CaCuGe2O6 (C2/c) by r²SCAN+U => unit cell volume 478.0 Å³, number of atoms in the cell 40